Computed values

[PBEsol+DMFT] HfZrCoNi (space group Amm2): Sommerfeld coefficient = 8.308 mJ/(mol K²)